Computed values

| Compound | Space group | System | Theory | Remark | Result |
|---|---|---|---|---|---|
| Na2Ni(AsO4)(CO3) | #11 | - | r²SCAN+U | - | electron density-of-states effective mass 4.1 m₀; CB effective density of states at 300 K 2.1e+20 per cm³; E(next same-spin CB) − E(lowest CB) 0.08 eV; ΔE from CBM to opposite-spin CBM 2.27 eV; m_h 2.2 m₀; density of states effective mass of holes 3.7 m₀ |
| Zr3Al3N | #227 | - | r2SCAN | - | density of states at the Fermi energy 0.47 per eV per atom |
| WTiMo2C4 | Pmm2 | - | r2SCAN | - | unit-cell edge length a 2.802 Å; cell parameter along the b axis 2.936 Å; c 10.18 Å; density 9.354 g/cc; mean nearest-neighbour (NN) spacing 2.182 Å |
| Cs2KAl3F12 | R-3m | electrons | r²SCAN with spin–orbit coupling | - | (S²σ/τ)_max at T = 300 K 3.0 ×10¹⁰ W/(m K² s); (S²σ/τ)_max at T = 600 K 8.2 ×10¹⁰ W/(m K² s); (S²σ/τ)_max at T = 900 K 15 ×10¹⁰ W/(m K² s) |
| CsInO | #64 | - | r²SCAN+rVV10 | - | solar energy absorption of an opaque layer 67 %; spectral width of the indefinite-permittivity range 1.44 eV; mean ε2 over 800–2500 nm (interband only, no Drude term) 9.5 |
| Co3Ni | P21/m | - | r2SCAN | - | net magnetic moment μ 1.5 μ_B/atom |
| CsNaZn2P2 | #164 | - | r2SCAN | - | shear modulus of elasticity 29.0 GPa; Young's modulus 70.7 GPa; ν 0.22; density 4.03 g/cc; bulk modulus under hydrostatic loading 37.1 GPa; elastic anisotropy (universal index) 1.6 |
| ErPtGe2 | Immm | - | r2SCAN | - | free-carrier plasma frequency 3.43 eV; rms Fermi velocity ⟨v_F²⟩^(1/2) 5.67 ×10⁵ m/s; λ × ρ_0 26.0 ×10⁻¹⁶ Ω m²; smallest principal plasma frequency 2.39 eV; highest plasma frequency ω_p in any direction 4.23 eV; product of resistivity and electron mean free path along the most favourable axis 18.3 ×10⁻¹⁶ Ω m² |
| VMo2Al | #40 | - | r2SCAN | - | heat of formation -0.3 eV per atom |
| Co2Pd3 | C2/m | - | MACE-MPA-0 (machine-learned potential) | - | volume 14 Å³ per atom |
| ordered W0.875Mo0.125Se2 | #187 | Se antisite on the Mo site | DD-RSH-CAM | - | donor level (1+/0) above E_v 0.10 eV; donor level (1+/0) below E_c 1.37 eV; acceptor level (0/1-) above E_v 0.96 eV; acceptor level (0/1-) below E_c 0.52 eV |
| ScCuGe | #186 | - | r2SCAN | - | shear modulus of elasticity 76.0 GPa; Young's modulus 186 GPa; ν 0.22; density 6.15 g/cc; bulk modulus under hydrostatic loading 110 GPa; elastic anisotropy (universal index) 0.09 |
| Sr6NiZn | #38 | - | r2SCAN | elastically unstable | C44 2.4 GPa; C55 -4.9 GPa; C66 8.9 GPa |
| Y2OS2 | #14 | missing Y atom, site 4e at 0.08 0.14 0.32, in the growth that favours it most | r²SCAN with HSE06 band edges | further charges may be stable | E_f(q = +3, E_F = E_VBM) 2.36 eV; E_f(q = +1, E_F = E_VBM) 3.30 eV; E_f(q = -1, E_F = E_VBM) 5.46 eV; E_f(q = -2, E_F = E_VBM) 6.07 eV; E_f(q = -3, E_F = E_VBM) 7.16 eV |
| Y2Zn3Ge | Pmm2 | - | r2SCAN | - | number of electrons in occupied 4p states per Ge atom 3.6; mean energy of the filled germanium 4p states measured from the Fermi level -2.66 eV |
| Sc2Rh4ZnIn | #166 | - | r2SCAN | - | Zn NQCC (absolute value) 1.90 MHz; maximum zinc nuclear quadrupole resonance (NQR) frequency 0.569 MHz; electric field gradient V_zz at In 1.55 ×10²¹ V/m²; asymmetry parameter of the electric field gradient at In 0.00; In NQCC (absolute value) 29.0 MHz; maximum indium nuclear quadrupole resonance (NQR) frequency 4.83 MHz |